* Ti2MnPdPt2Al2 [P-4m2]: r²SCAN field gradient Vzz (Al) -0.37 ×10²¹ V/m², field gradient's asymmetry (Al) 0.76, quadrupole coupling size (Al) 1.29 MHz, highest NQR line (Al) 0.356 MHz
* CaCu2Al5 [Immm]: r²SCAN field gradient Vzz (Ca) 2.25 ×10²¹ V/m², field gradient's asymmetry (Ca) 0.03, quadrupole coupling size (Ca) 2.22 MHz, highest NQR line (Ca) 0.476 MHz, field gradient Vzz (Cu) -0.27 ×10²¹ V/m², field gradient's asymmetry (Cu) 0.34
* LaRh6Ga12 [R-3m]: r²SCAN field gradient Vzz (La) -2.27 ×10²¹ V/m², field gradient's asymmetry (La) 0.00, quadrupole coupling size (La) 11.3 MHz, highest NQR line (La) 2.42 MHz, field gradient Vzz (Rh) 3.21 ×10²¹ V/m², field gradient's asymmetry (Rh) 0.65
* LiTlMoCl₆ [#5]: r2SCAN+U+rVV10 field gradient Vzz (Li) 0.035 ×10²¹ V/m², field gradient's asymmetry (Li) 0.20, quadrupole coupling size (Li) 0.034 MHz, highest NQR line (Li) 0.017 MHz, field gradient Vzz (Tl) -4.86 ×10²¹ V/m², field gradient's asymmetry (Tl) 0.60
* RbYHgBr6 [P-31c]: r2SCAN+rVV10 field gradient Vzz (Rb) -0.60 ×10²¹ V/m², field gradient's asymmetry (Rb) 0.00, quadrupole coupling size (Rb) 1.93 MHz, highest NQR line (Rb) 0.964 MHz, field gradient Vzz (Y) -0.76 ×10²¹ V/m², field gradient's asymmetry (Y) 0.00
* NaPbMnBr₅ [#15]: r2SCAN+U+rVV10 field gradient Vzz (Na) 0.84 ×10²¹ V/m², field gradient's asymmetry (Na) 0.60, quadrupole coupling size (Na) 2.10 MHz, highest NQR line (Na) 1.11 MHz, field gradient Vzz (Pb) -12.4 ×10²¹ V/m², field gradient's asymmetry (Pb) 0.84
* Sn₂IF₃ [#63]: r²SCAN field gradient Vzz (Sn) -14.8 ×10²¹ V/m², field gradient's asymmetry (Sn) 0.25, field gradient Vzz (I) -2.87 ×10²¹ V/m², field gradient's asymmetry (I) 0.92, quadrupole coupling size (I) 47.8 MHz, highest NQR line (I) 12.8 MHz
* LaY₂In₂ [#63]: r²SCAN field gradient Vzz (La) 4.10 ×10²¹ V/m², field gradient's asymmetry (La) 0.40, quadrupole coupling size (La) 20.4 MHz, highest NQR line (La) 4.31 MHz
* K₂PuNb₃O₁₂ [#166]: r2SCAN+U field gradient Vzz (K) 0.72 ×10²¹ V/m², field gradient's asymmetry (K) 0.00, quadrupole coupling size (K) 1.05 MHz, highest NQR line (K) 0.525 MHz, field gradient Vzz (Nb) 12.8 ×10²¹ V/m², field gradient's asymmetry (Nb) 0.05
* SrZn₂Sb₂ [#62]: r2SCAN+rVV10 field gradient Vzz (Sr) 1.96 ×10²¹ V/m², field gradient's asymmetry (Sr) 0.76, quadrupole coupling size (Sr) 14.5 MHz, highest NQR line (Sr) 2.30 MHz
* MnSn₂SbO₈ [#65]: r2SCAN+U field gradient Vzz (Mn) 7.19 ×10²¹ V/m², field gradient's asymmetry (Mn) 0.02, quadrupole coupling size (Mn) 57.4 MHz, highest NQR line (Mn) 17.2 MHz, field gradient Vzz (Sn) 6.17 ×10²¹ V/m², field gradient's asymmetry (Sn) 0.16
* Na₃GeS₃ [#14]: r²SCAN field gradient Vzz (Ge) -5.05 ×10²¹ V/m², field gradient's asymmetry (Ge) 0.28, quadrupole coupling size (Ge) 23.9 MHz, highest NQR line (Ge) 3.96 MHz